formula, symmetry, method, remark, result
SnInO₃, "P-31m, #162", r²SCAN, -, cell volume 170.9 Å³; number of atoms in the cell 10
Ti₂Na₂Sb₂O, "I4/mmm, #139", r2SCAN+D3, -, cell volume (Z = 2) 279.3 Å³
Al₄La, "I4/mmm, #139", RPBE, -, cell volume 218.4 Å³; number of atoms in the cell 10
Mg₁₄CuCaO₁₆, "Pmmm, #47", r2SCAN+U+rVV10, -, cell volume 305.9 Å³; number of atoms in the cell 32
VTlCs₄P₄, "I222, #23", LDA, -, cell volume (Z = 2) 646.4 Å³
Cd₂Ca₃Ge₄, "C2/m, #12", r²SCAN, -, cell volume 420.0 Å³; number of formula units Z 2
PtPdSi, "F-43m, #216", revTPSS, -, cell volume 181.7 Å³; number of atoms in the cell 12
A15 Mo3Ga, Pm-3n, "MACE-MPA-0 (a learned potential that was trained on PBE), at its own relaxed structure and not DFT's", -, cell volume (Z = 2) 122.9 Å³
CuAu-type GaInAs₂, -, vdW-DF2, -, cell volume 117.7 Å³; number of formula units Z 1
In2GaAlAs4, I-4, r²SCAN, -, cell volume (16 atoms) 407.0 Å³
gallium niobate (GaNbO₄), "C2/m, #12", HSE06, -, cell volume (Z = 4) 297.0 Å³
KIrTe2, R-3m, r2SCAN+rVV10, -, cell volume (hexagonal axes) 332.3 Å³; number of atoms in the cell 12
Ag₄Pd, "Immm, #71", GGA-PBEsol, -, cell volume 161.6 Å³; number of formula units Z 2
Mn₂SrBa₂O₈, "R-3m, #166", GGA-PBEsol, -, cell volume (hexagonal axes) 572.7 Å³; number of atoms in the cell 39
Y₃AsBi₂, "P-3m1, #164", MACE-MPA-0 (machine-learned potential), -, cell volume (Z = 1) 175.8 Å³; volume per atom 29.30 Å³
hcp Gd, P63/mmc, GGA-PBEsol, -, cell volume 62.64 Å³; number of atoms in the cell 2
BiLa₆S₁₂, "R-3, #148", MACE-MPA-0 (machine-learned potential), -, cell volume (hexagonal axes) 1573 Å³; number of formula units Z 3
rock-salt lanthanum arsenide, -, PET-MAD-S 1.6 (machine-learned potential), -, cell volume (Z = 4) 232.8 Å³; volume per atom 29.10 Å³
BeCaO₂, "P2₁/c, #14", r²SCAN, -, cell volume 166.7 Å³; number of formula units Z 4
Ti2NbCN2, Imm2, optB88-vdW, -, cell volume 123.3 Å³; number of atoms in the cell 12
Cr₅Si, "Cmmm, #65", r²SCAN, -, cell volume (12 atoms) 147.2 Å³
cobalt iodide (CoI₂), "P-3m1, #164", r2SCAN+rVV10, doubtful, cell volume 88.50 Å³; number of formula units Z 1
Mo₄CrNb, "P2/m, #10", r²SCAN, -, cell volume 91.88 Å³; number of atoms in the cell 6
NiAs-type platinum monobismuthide, "P6₃/mmc, #194", r2SCAN+rVV10, -, cell volume 90.72 Å³; number of atoms in the cell 4
SnTiBa₂Se₆, "Fm-3m, #225", r²SCAN, -, cell volume 1118 Å³; number of atoms in the cell 40
InHf₂, "P6₃/mmc, #194", BEEF-vdW, -, cell volume (Z = 2) 131.7 Å³
NiCuFe₂, "P4/mmm, #123", GGA-PBE, -, cell volume 46.58 Å³; number of atoms in the cell 4; volume per atom 11.65 Å³
BiMn₆Ba₄SbAs₆, "Immm, #71", r²SCAN, -, cell volume (Z = 2) 927.0 Å³
Ti2V2GeSi, P4mm, MACE-MPA-0 (machine-learned potential), -, cell volume (6 atoms) 88.11 Å³
Sc₂SbSe, "P-6m2, #187", r²SCAN, -, cell volume 93.64 Å³; number of atoms in the cell 4
Au₂AgRhSc₄, "R-3m, #166", r²SCAN, -, cell volume (hexagonal axes) 451.0 Å³; number of formula units Z 3
D022 TaPd3, I4/mmm, EAM (force field), -, cell volume 125.9 Å³; number of atoms in the cell 8